Ca2BiCl (space group P3m1) was studied in PBEsol, where its unit cell volume equals 136.8 Å³ and its number of formula units Z equals 1.

Y3IrS2 (space group #139) was studied in r2SCAN, where its volume of the unit cell (Z = 2) equals 267.8 Å³.

Within r2SCAN+rVV10, Sr2CuSiI (space group P63/mmc) is found to have a unit-cell volume (Z = 2) of 284.2 Å³ and a volume per atom of 28.42 Å³.

Within r2SCAN, InAl3P3Bi (space group #156) is found to have a unit cell volume of 195.1 Å³, a number of formula units Z of 1 and a volume per atom of 24.38 Å³.

Within PET-MAD-S 1.6 (machine-learned potential), AlB4N5 (space group #160) is found to have a cell volume (hexagonal axes, 30 atoms) of 202.8 Å³.

Within r2SCAN, Ta2Mn4Al3C3 (space group C2/c) is found to have a unit cell volume of 571.7 Å³ and a number of formula units Z of 4.

Within PBEsol, In4PAsSb2 (space group #160) is found to have a unit cell volume (hexagonal axes) of 735.3 Å³ and a number of formula units Z of 3.

beryllium difluoride (space group #9) was studied in r2SCAN+rVV10, where its unit cell volume (144 atoms) equals 2274 Å³.

Within MACE-MPA-0 (machine-learned potential), cubic zinc telluride is found to have a conventional cell volume of 238.9 Å³, a number of formula units Z of 4 and a volume per atom of 29.86 Å³.

In4NAsBi2 (space group #156) was studied in r2SCAN, where its cell volume V (8 atoms) equals 235.7 Å³.

WRu4Ir (space group #38) was studied in PBEsol, where its unit cell volume equals 165.9 Å³ and its number of atoms in the cell equals 12.

Al2B3P4As (space group #160) was studied in PBEsol, where its volume of the conventional unit cell (hexagonal axes) equals 458.5 Å³ and its number of formula units Z equals 3.

Zn2Sn2PAs3 (space group #1) was studied in PBEsol, where its cell volume equals 194.8 Å³ and its number of atoms in the cell equals 8.

PdCu7In4 (space group #164) was studied in PET-OMat-S (machine-learned potential), where its unit cell volume (12 atoms) equals 185.1 Å³ and its volume per atom equals 15.42 Å³.

Ge2SnS2Te (space group #156) was studied in r2SCAN+SOC, where its cell volume (Z = 1) equals 150.5 Å³.

Within PBEsol, HfTi2Nb3C3N3 (space group Cm) is found to have a volume of the conventional unit cell (Z = 2) of 254.5 Å³.